Calculated properties

r2SCAN gives hexagonal BaZn2 (P6/mmm) a solar-weighted absorptance of a planar surface of 32 %, a −Re(ε)/Im(ε) at a wavelength of 555 nm of 1.41, a reflectance (555 nm) of 68 %, a light transmittance τv of a layer of thickness 10 nm under daylight illumination of 51 %, a polarization-dependent reflectance difference (555 nm) of 27 points and a principal plasma energy ratio ħω_p,mid/ħω_p,max of 1.

r2SCAN gives hexagonal Sc2WAlC2 (P6_3/mmc) a solar-weighted absorptance of a planar surface of 49 %, a −Re(ε)/Im(ε) at a wavelength of 633 nm of 0.00, a reflectance (633 nm) of 52 %, a polarization-dependent reflectance difference (633 nm) of 6 points and a principal plasma energy ratio ħω_p,mid/ħω_p,max of 1.

r2SCAN gives SrSn3 (Pm-3m) a solar-weighted absorptance of a planar surface of 18 %, a −Re(ε)/Im(ε) at a wavelength of 633 nm of 1.68, a reflectance (633 nm) of 84 % and a luminous transmittance T_lum at a film thickness of 10 nm of 21 %.

r2SCAN+rVV10 predicts that tetragonal Mg4Rh2ZnSn (P4/mmm) has a solar-weighted absorptance of a planar surface of 35 % and a −Re(ε)/Im(ε) at a wavelength of 800 nm of 0.57.

r2SCAN gives cubic Li2RhSi (F-43m) a solar-weighted absorptance of a planar surface of 26 %, a −Re(ε)/Im(ε) at a wavelength of 633 nm of 1.27, a reflectance (633 nm) of 71 %, a light transmittance τv of a layer of thickness 10 nm under daylight illumination of 42 %, a polarization-dependent reflectance difference (633 nm) of 0 points and an imaginary part of the interband dielectric function averaged over 800–2500 nm of 24.8.

r2SCAN gives monoclinic Sc4Se4S (C2/m) a solar-weighted absorptance of a planar surface of 65 % and a light transmittance τv of a layer of thickness 200 nm under daylight illumination of 13 %.

r2SCAN predicts that tetragonal Pt3Ga (I4/mcm) has a solar-weighted absorptance of a planar surface of 40 %, a −Re(ε)/Im(ε) at a wavelength of 633 nm of 0.00, a reflectance (633 nm) of 59 % and a light transmittance τv of a layer of thickness 10 nm under daylight illumination of 12 %.

r2SCAN gives PtGaAl (P4/nmm) a solar-weighted absorptance of a planar surface of 21 %, a −Re(ε)/Im(ε) at a wavelength of 633 nm of 2.87, a reflectance (633 nm) of 86 %, a light transmittance τv of a layer of thickness 10 nm under daylight illumination of 50 %, a polarization-dependent reflectance difference (633 nm) of 2 points and an imaginary part of the interband dielectric function averaged over 800–2500 nm of 30.8.

r2SCAN gives orthorhombic Nb5N7 (Immm) a solar-weighted absorptance of a planar surface of 54 % and a light transmittance τv of a layer of thickness 200 nm under daylight illumination of 1 %.

r2SCAN predicts that tetragonal Mg8SiTe (P4mm) has a solar-weighted absorptance of a planar surface of 21 %, a −Re(ε)/Im(ε) at a wavelength of 633 nm of 1.36, a reflectance (633 nm) of 80 %, a light transmittance τv of a layer of thickness 10 nm under daylight illumination of 25 % and a polarization-dependent reflectance difference (633 nm) of 5 points.

r2SCAN gives orthorhombic BaGe6 (Cmcm) a solar-weighted absorptance of a planar surface of 46 %, a −Re(ε)/Im(ε) at a wavelength of 555 nm of 0.00, a reflectance (555 nm) of 53 %, a light transmittance τv of a layer of thickness 10 nm under daylight illumination of 17 %, a polarization-dependent reflectance difference (555 nm) of 10 points and a principal plasma energy ratio ħω_p,mid/ħω_p,max of 0.25.

r2SCAN predicts that orthorhombic Mg3Au2Sn3 (Imm2) has a solar-weighted absorptance of a planar surface of 32 %, a −Re(ε)/Im(ε) at a wavelength of 633 nm of 1.34, a reflectance (633 nm) of 68 %, a light transmittance τv of a layer of thickness 10 nm under daylight illumination of 58 %, a polarization-dependent reflectance difference (633 nm) of 8 points and a CIELAB a* − b* of 36.

r2SCAN predicts that hexagonal SrCuGa (P6_3/mmc) has a solar-weighted absorptance of a planar surface of 30 %, a −Re(ε)/Im(ε) at a wavelength of 633 nm of 1.84, a reflectance (633 nm) of 69 % and a luminous transmittance T_lum at a film thickness of 10 nm of 55 %.

r2SCAN predicts that rhombohedral HgMo6S8 (R-3) has a solar-weighted absorptance of a planar surface of 58 %, a −Re(ε)/Im(ε) at a wavelength of 633 nm of 0.00, a reflectance (633 nm) of 46 %, a light transmittance τv of a layer of thickness 10 nm under daylight illumination of 27 %, a polarization-dependent reflectance difference (633 nm) of 8 points and a principal plasma energy ratio ħω_p,mid/ħω_p,max of 0.98.

r2SCAN gives rhombohedral Nb2In7C (R-3m) a solar-weighted absorptance of a planar surface of 20 %, a −Re(ε)/Im(ε) at a wavelength of 633 nm of 1.08, a reflectance (633 nm) of 81 %, a light transmittance τv of a layer of thickness 10 nm under daylight illumination of 12 %, a polarization-dependent reflectance difference (633 nm) of 12 points and an imaginary part of the interband dielectric function averaged over 800–2500 nm of 93.8.

r2SCAN gives rhombohedral TiWC2 (R-3m) a solar-weighted absorptance of a planar surface of 40 %, a −Re(ε)/Im(ε) at a wavelength of 633 nm of 0.14, a reflectance (633 nm) of 47 %, a light transmittance τv of a layer of thickness 10 nm under daylight illumination of 37 %, a polarization-dependent reflectance difference (633 nm) of 6 points and a principal plasma energy ratio ħω_p,mid/ħω_p,max of 1.

r2SCAN gives orthorhombic ScPtSi (Pnma) a solar-weighted absorptance of a planar surface of 48 %, a −Re(ε)/Im(ε) at a wavelength of 633 nm of 0.00, a reflectance (633 nm) of 48 % and a light transmittance τv of a layer of thickness 10 nm under daylight illumination of 34 %.

r2SCAN gives tetragonal Ti2Pd2In (P4/mbm) a solar-weighted absorptance of a planar surface of 41 %, a −Re(ε)/Im(ε) at a wavelength of 300 nm of 0.00, a reflectance (300 nm) of 50 %, a light transmittance τv of a layer of thickness 10 nm under daylight illumination of 21 %, a polarization-dependent reflectance difference (300 nm) of 7 points and a principal plasma energy ratio ħω_p,mid/ħω_p,max of 0.52.

r2SCAN predicts that Cu5Al4Si (C2/m) has a solar-weighted absorptance of a planar surface of 34 %, a −Re(ε)/Im(ε) at a wavelength of 532 nm of 0.19, a reflectance (532 nm) of 61 %, a light transmittance τv of a layer of thickness 10 nm under daylight illumination of 17 %, a polarization-dependent reflectance difference (532 nm) of 7 points and a principal plasma energy ratio ħω_p,mid/ħω_p,max of 0.84.

r2SCAN predicts that tetragonal Ca2MgIn3 (P4/mmm) has a solar-weighted absorptance of a planar surface of 29 %, a −Re(ε)/Im(ε) at a wavelength of 300 nm of 1.10, a reflectance (300 nm) of 64 % and a light transmittance τv of a layer of thickness 10 nm under daylight illumination of 39 %.

r2SCAN+rVV10 predicts that tetragonal ThNiSi (I4_1md) has a solar-weighted absorptance of a planar surface of 46 %, a −Re(ε)/Im(ε) at a wavelength of 633 nm of 0.00 and a reflectance (633 nm) of 51 %.

r2SCAN gives MgPdGa (Pnma) a solar-weighted absorptance of a planar surface of 31 %, a −Re(ε)/Im(ε) at a wavelength of 633 nm of 0.82, a reflectance (633 nm) of 71 %, a light transmittance τv of a layer of thickness 10 nm under daylight illumination of 31 % and a polarization-dependent reflectance difference (633 nm) of 6 points.

r2SCAN predicts that tetragonal CaSc2GaC (P4/mmm) has a solar-weighted absorptance of a planar surface of 52 %, a −Re(ε)/Im(ε) at a wavelength of 633 nm of 0.00 and a reflectance (633 nm) of 42 %.

r2SCAN gives orthorhombic NbRuB3 (Cmcm) a solar-weighted absorptance of a planar surface of 41 %, a −Re(ε)/Im(ε) at a wavelength of 450 nm of 0.00, a reflectance (450 nm) of 54 % and a polarization-dependent reflectance difference (450 nm) of 9 points.

r2SCAN predicts that orthorhombic NiSb2 (Pnnm) has a solar-weighted absorptance of a planar surface of 39 %, a −Re(ε)/Im(ε) at a wavelength of 300 nm of 0.70, a reflectance (300 nm) of 60 %, a light transmittance τv of a layer of thickness 10 nm under daylight illumination of 12 % and a polarization-dependent reflectance difference (300 nm) of 5 points.

r2SCAN gives ZrReBe (Pnma) a solar-weighted absorptance of a planar surface of 41 %, a −Re(ε)/Im(ε) at a wavelength of 450 nm of 0.09, a reflectance (450 nm) of 54 % and a polarization-dependent reflectance difference (450 nm) of 11 points.

r2SCAN gives hexagonal RhNb3Se6 (P6_322) a solar-weighted absorptance of a planar surface of 58 %, a light transmittance τv of a layer of thickness 200 nm under daylight illumination of 0.0 %, a principal plasma energy ratio ħω_p,mid/ħω_p,max of 0.82, a reflectance (555 nm) of 39 %, a −Re(ε)/Im(ε) at a wavelength of 555 nm of 0.00 and a polarization-dependent reflectance difference (555 nm) of 9 points.

r2SCAN+rVV10 gives hexagonal LuCuAl (P-62m) a solar-weighted absorptance of a planar surface of 40 %, a −Re(ε)/Im(ε) at a wavelength of 633 nm of 0.14, a reflectance (633 nm) of 55 %, a light transmittance τv of a layer of thickness 10 nm under daylight illumination of 25 % and a polarization-dependent reflectance difference (633 nm) of 2 points.

r2SCAN predicts that tetragonal MgHgIn (P4mm) has a solar-weighted absorptance of a planar surface of 12 %, a −Re(ε)/Im(ε) at a wavelength of 250 nm of 3.85, a reflectance (250 nm) of 83 %, a light transmittance τv of a layer of thickness 10 nm under daylight illumination of 17 % and a polarization-dependent reflectance difference (250 nm) of 1 points.

r2SCAN gives tetragonal Sr3In2 (I4/mmm) a solar-weighted absorptance of a planar surface of 35 %, a −Re(ε)/Im(ε) at a wavelength of 555 nm of 0.86, a reflectance (555 nm) of 58 %, a light transmittance τv of a layer of thickness 10 nm under daylight illumination of 49 %, a polarization-dependent reflectance difference (555 nm) of 13 points and a principal plasma energy ratio ħω_p,mid/ħω_p,max of 1.

r2SCAN predicts that Heusler YPd2Pb has a solar-weighted absorptance of a planar surface of 41 %, a −Re(ε)/Im(ε) at a wavelength of 633 nm of 0.86, a reflectance (633 nm) of 66 %, a light transmittance τv of a layer of thickness 10 nm under daylight illumination of 48 %, a polarization-dependent reflectance difference (633 nm) of 0 points and a principal plasma energy ratio ħω_p,mid/ħω_p,max of 1.

r2SCAN gives beta1-NiZn (P4/mmm) a solar-weighted absorptance of a planar surface of 37 %, a −Re(ε)/Im(ε) at a wavelength of 633 nm of 0.59, a reflectance (633 nm) of 63 %, a light transmittance τv of a layer of thickness 10 nm under daylight illumination of 35 %, a polarization-dependent reflectance difference (633 nm) of 9 points and an imaginary part of the interband dielectric function averaged over 800–2500 nm of 20.0.